DFT results

According to r²SCAN+U, TiOF (titanium(III) oxyfluoride) in P41212 has a calculated bandgap energy of 1.6 eV.
According to DD-r²SCANH with spin-orbit coupling, chalcopyrite copper thiogallate in I-42d has a calculated bandgap energy of 2.2 eV. Experiment gives it a band gap of 2.43 eV (chalcopyrite, direct).
At the HSE level, GdYb2VO6 in C2/m shows a calculated bandgap energy of 0.6 eV.
According to HSE, Ba3Bi2P4 in C2/c (lattice fixed to that of Ba3In2P4) has a calculated bandgap energy of 0.0 eV.